Computed values

r2SCAN+rVV10 predicts that Bi$_{3}$SbTe$_{6}$ (space group R$\bar{3}$m, rhombohedral) has an isochoric heat capacity (50 K) of 158 J/(mol K), an isochoric heat capacity (100 K) of 219 J/(mol K), an isochoric heat capacity (200 K) of 241 J/(mol K), an isochoric heat capacity (298 K) of 246 J/(mol K), an isochoric heat capacity (600 K) of 248 J/(mol K) and an isochoric heat capacity (1000 K) of 249 J/(mol K). DFT (r2SCAN) gives Fe$_{2}$Zn intermetallic (space group P$\bar{3}$m1, trigonal) an energy above hull of 46 meV/atom, a cohesive energy of 3.57 eV/atom, a states at Fermi level of 0.53 per eV per atom, an unenhanced Sommerfeld coefficient of 3.72 mJ/(mol K²) and a density of 8.12 g/cm³. DFT (r2SCAN) gives CaLaY intermetallic (space group P4/nmm, tetragonal) an energy above hull of 35 meV/atom, a cohesive energy of 3.34 eV/atom, a states at Fermi level of 0.58 per eV per atom, an unenhanced Sommerfeld coefficient of 4.08 mJ/(mol K²) and a density of 3.87 g/cm³. DFT (r2SCAN) predicts that Li$_{3}$YBi$_{2}$ intermetallic (space group P$\bar{3}$m1, trigonal) has an energy above hull of 0.0 meV/atom, a cohesive energy of 3.05 eV/atom, a states at Fermi level of 0.016 per eV per atom, an unenhanced Sommerfeld coefficient of 0.24 mJ/(mol K²), a density of 6.44 g/cm³ and a formation energy with spin-orbit coupling of -0.786 eV/atom. r2SCAN+rVV10 predicts that I$_{2}$Sr$_{2}$Te (space group P$\bar{3}$m1, trigonal) has a vibrational entropy (50 K) of 53.5 J/(mol K), a vibrational entropy (100 K) of 118.0 J/(mol K), a vibrational entropy (200 K) of 198.0 J/(mol K), a vibrational entropy (298 K) of 246.5 J/(mol K), a vibrational entropy (600 K) of 333.0 J/(mol K) and a vibrational entropy (1000 K) of 396.5 J/(mol K). PET-OMAD-S (machine-learned potential) predicts that OPt$_{2}$S (space group Fmmm, orthorhombic) has a mean linear thermal expansion coefficient at 300 K of 7.149 10⁻⁶/K, a mean Grüneisen parameter at 300 K of 1.182, a heat capacity at constant pressure at 300 K of 84.16 J/(mol K) and an entropy at 298.15 K of 106.84 J/(mol K). DFT (r2SCAN) gives yttrium scandium silicide (Y$_{2}$Sc$_{3}$Si$_{4}$) (space group P2$_{1}$/c, monoclinic) an energy above hull of 0.0 meV/atom, a cohesive energy of 5.22 eV/atom, a states at Fermi level of 0.76 per eV per atom, an unenhanced Sommerfeld coefficient of 16.11 mJ/(mol K²) and a density of 3.84 g/cm³. r2SCAN, harmonic gives zinc indium gallium oxide (Zn$_{3}$InGaO$_{6}$) (space group R3m, rhombohedral) a vibrational entropy at 298 K by r2SCAN of 223 J/(mol K), a highest phonon at Γ without the LO shift by r2SCAN of 638 cm⁻¹, a most imaginary phonon (negative, or 0 if there is none) by r2SCAN of 0 cm⁻¹, a lowest optical phonon at Γ (negative if imaginary) by r2SCAN of 54 cm⁻¹, a mean phonon frequency by r2SCAN of 335 cm⁻¹ and a zero-point energy by r2SCAN of 62.4 meV per atom. PBEsol+DMFT gives a (110) film of Ti3Sn (about 10 Å thick, with Pb for the outermost Sn) an electronic heat capacity coefficient γ of 24.392 mJ/(mol K²). DFT (r2SCAN) gives C$_{4}$Cr$_{16}$Si (space group C2/m, monoclinic) an energy above hull of 102 meV/atom, a cohesive energy of 4.26 eV/atom, a states at Fermi level of 0.58 per eV per atom, an unenhanced Sommerfeld coefficient of 29.0 mJ/(mol K²) and a density of 6.66 g/cm³. PBEsol+DMFT predicts that a (110)-oriented surface of TiVFeCo intermetallic (space group F$\bar{4}$3m, cubic) (6.1 Å film) has an electronic heat capacity coefficient γ of 17.064 mJ/(mol K²). PBEsol+DMFT gives Zr$_{2}$FeRh intermetallic (space group Cmmm, orthorhombic) an electronic heat capacity coefficient γ of 16.928 mJ/(mol K²). DFT (r2SCAN) gives PdAg2Au (space group F-43m) an energy above hull of 33 meV/atom, a cohesive energy of 3.40 eV/atom, a states at Fermi level of 0.26 per eV per atom, an unenhanced Sommerfeld coefficient of 2.48 mJ/(mol K²), a density of 12.84 g/cm³ and a formation energy with spin-orbit coupling of -0.082 eV/atom. DFT (r2SCAN) gives LaPtIn$_{3}$ intermetallic (space group I4mm, tetragonal) an energy above hull of 34 meV/atom, a cohesive energy of 4.11 eV/atom, a states at Fermi level of 0.47 per eV per atom, an unenhanced Sommerfeld coefficient of 5.50 mJ/(mol K²), a density of 9.06 g/cm³ and a formation energy with spin-orbit coupling of -0.738 eV/atom. DFT (r2SCAN) gives CoGa3 (space group P42/mnm) a vibrational entropy (50 K) of 18.0 J/(mol K), a vibrational entropy (100 K) of 51.2 J/(mol K), a vibrational entropy (200 K) of 104.0 J/(mol K), a vibrational entropy (298 K) of 140.4 J/(mol K), a vibrational entropy (600 K) of 207.6 J/(mol K) and a vibrational entropy (1000 K) of 258.0 J/(mol K). DFT (r2SCAN) predicts that Ge$_{3}$La$_{4}$S$_{12}$ (space group R3c, rhombohedral) has an isochoric heat capacity (50 K) of 131 J/(mol K), an isochoric heat capacity (100 K) of 266 J/(mol K), an isochoric heat capacity (200 K) of 390 J/(mol K), an isochoric heat capacity (298 K) of 429 J/(mol K), an isochoric heat capacity (600 K) of 462 J/(mol K) and an isochoric heat capacity (1000 K) of 469 J/(mol K). r2SCAN+rVV10 predicts that barium strontium silver arsenide (BaSrAg$_{2}$As$_{2}$) (space group P$\bar{3}$m1, trigonal) has a vibrational entropy (50 K) of 42.0 J/(mol K), a vibrational entropy (100 K) of 111.0 J/(mol K), a vibrational entropy (200 K) of 202.8 J/(mol K), a vibrational entropy (298 K) of 260.4 J/(mol K), a vibrational entropy (600 K) of 363.6 J/(mol K) and a vibrational entropy (1000 K) of 439.2 J/(mol K). r2SCAN+rVV10 predicts that non-crystalline 85Ta$_{2}$O$_{5}$·15Al$_{2}$O$_{3}$ (remark: a learned potential made the glass) has a vibrational entropy at 300 K of 2.37 k_B per atom and a zero-point energy of 74.1 meV/atom. DFT (r2SCAN) predicts that Mn$_{2}$Pt$_{5}$Cu intermetallic (space group I4/mmm, tetragonal) has an energy above hull of 0.0 meV/atom, a cohesive energy of 5.35 eV/atom, a states at Fermi level of 0.46 per eV per atom, an unenhanced Sommerfeld coefficient of 8.72 mJ/(mol K²), a density of 16.38 g/cm³ and a formation energy with spin-orbit coupling of -0.484 eV/atom. DFT (r2SCAN) gives clinoenstatite (MgSiO3) (space group P21/c) an isochoric heat capacity (50 K) of 4.5 J/(mol K), an isochoric heat capacity (100 K) of 23.0 J/(mol K), an isochoric heat capacity (200 K) of 58.0 J/(mol K), an isochoric heat capacity (298 K) of 80.0 J/(mol K), an isochoric heat capacity (600 K) of 108.5 J/(mol K) and an isochoric heat capacity (1000 K) of 118.0 J/(mol K). Experiment gives MgSiO3 (P21/c) a heat capacity of 82.12 J/(mol K) (clinoenstatite, 298.15 K). DFT (r2SCAN) gives KIrIn$_{3}$ intermetallic (space group Pm$\bar{3}$m, cubic) an energy above hull of 0.0 meV/atom, a cohesive energy of 3.30 eV/atom, a states at Fermi level of 0.60 per eV per atom, an unenhanced Sommerfeld coefficient of 7.10 mJ/(mol K²), a density of 6.78 g/cm³ and a formation energy with spin-orbit coupling of -0.274 eV/atom. PBEsol+DMFT gives Ti$_{2}$W$_{10}$Al$_{3}$Cu intermetallic (space group Fmm2, orthorhombic) (+1.5% biaxial strain in the (001) plane) an electronic heat capacity coefficient γ of 32.02 mJ/(mol K²). PBEsol+DMFT predicts that zirconium vanadium oxide (ZrV$_{5}$O$_{3}$) (space group P31m, trigonal) has an electronic heat capacity coefficient γ of 28.422 mJ/(mol K²). r2SCAN+rVV10 gives K2TiS3 (space group C2/c) a vibrational entropy (50 K) of 28.2 J/(mol K), a vibrational entropy (100 K) of 76.2 J/(mol K), a vibrational entropy (200 K) of 151.8 J/(mol K), a vibrational entropy (298 K) of 204.6 J/(mol K), a vibrational entropy (600 K) of 304.2 J/(mol K) and a vibrational entropy (1000 K) of 379.2 J/(mol K). DFT (r2SCAN) gives Pd$_{6}$PtGa$_{2}$ intermetallic (space group Fmmm, orthorhombic) an energy above hull of 38 meV/atom, a cohesive energy of 4.41 eV/atom, a states at Fermi level of 0.44 per eV per atom, an unenhanced Sommerfeld coefficient of 9.36 mJ/(mol K²), a density of 12.13 g/cm³ and a formation energy with spin-orbit coupling of -0.410 eV/atom. DFT (r2SCAN) predicts that a-Zr$_{75}$Ti$_{18}$Si$_{7}$ (remark: a learned potential made the glass; some cells are partly ordered) has a vibrational entropy at 300 K of 4.44 k_B per atom and a zero-point energy of 27.9 meV/atom. DFT (r2SCAN) predicts that Ba$_{3}$Pd$_{2}$In$_{4}$ intermetallic (space group C2/m, monoclinic) has an energy above hull of 112 meV/atom, a cohesive energy of 3.22 eV/atom, a states at Fermi level of 0.65 per eV per atom, an unenhanced Sommerfeld coefficient of 13.68 mJ/(mol K²) and a density of 6.50 g/cm³. r2SCAN+rVV10 predicts that rubidium manganese scandium telluride (Rb$_{2}$MnSc$_{2}$Te$_{6}$) (space group C2/m, monoclinic) has an energy above hull of 63 meV/atom, a cohesive energy of 3.72 eV/atom, a states at Fermi level of 0.20 per eV per atom, an unenhanced Sommerfeld coefficient of 5.2 mJ/(mol K²), a density of 4.73 g/cm³ and a formation energy with spin-orbit coupling of -1.123 eV/atom. r2SCAN+rVV10, harmonic predicts that AsCdInS (space group R3m, rhombohedral) has a zero-point energy by r2SCAN of 29.5 meV per atom and a vibrational entropy at 298 K by r2SCAN of 151.2 J/(mol K). DFT-PBEsol predicts that Pb3SnTe4 (space group P4/mmm) has an entropy at 298.15 K of 427.04 J/(mol K). DFT (r2SCAN) gives calcium titanium oxide (CaTi$_{2}$O$_{5}$) (space group Pbam, orthorhombic) an isochoric heat capacity (50 K) of 15.2 J/(mol K), an isochoric heat capacity (100 K) of 53.6 J/(mol K), an isochoric heat capacity (200 K) of 116.0 J/(mol K), an isochoric heat capacity (298 K) of 149.6 J/(mol K), an isochoric heat capacity (600 K) of 184.0 J/(mol K) and an isochoric heat capacity (1000 K) of 193.6 J/(mol K). r2SCAN+rVV10 predicts that sodium lanthanum cerium sulfide (Na$_{4}$La$_{3}$CeS$_{8}$) (space group R$\bar{3}$m, rhombohedral) has an isochoric heat capacity (50 K) of 107 J/(mol K), an isochoric heat capacity (100 K) of 251 J/(mol K), an isochoric heat capacity (200 K) of 350 J/(mol K), an isochoric heat capacity (298 K) of 376 J/(mol K), an isochoric heat capacity (600 K) of 394 J/(mol K) and an isochoric heat capacity (1000 K) of 397 J/(mol K).